DFT results

crystal	symmetry	theory	result
CaTi$_{2}$O$_{4}$	#62	r²SCAN+U	shear modulus 93 GPa; Young's modulus 237 GPa
In$_{3}$HfO$_{6}$	#148	r2SCAN	volume 14 Å³/atom
C$_{6}$H$_{5}$N$_{3}$	#11	r²SCAN+rVV10	formation energy 0.1 eV/atom
Co$_{6}$OF$_{11}$	#38	r²SCAN+U shifted to the HSE06 gap	refractive index at long wavelengths 1.68; electronic permittivity 2.83; refractive index at 589 nm 1.75; birefringence at long wavelengths 0.248; birefringence at 589 nm 0.364; onset of direct absorption at 1 per μm 2.59 eV
Na$_{6}$ZnTe$_{4}$	#186	r²SCAN+rVV10	nearest neighbours (Zn–Te) 2.66 Å; nearest neighbours (Na–Te) 3.03 Å
Cs$_{4}$AgI$_{3}$	#65	r²SCAN+rVV10	distance to the next valence band 1.86 eV
YbBi$_{2}$	#63	r²SCAN+rVV10	volume 29 Å³/atom
NaFeInF$_{6}$	#102	r²SCAN+U	electrons per atom (filled shells, F 2p) 5.7; band centre from the valence band top (filled shells, F 2p) -4.98 eV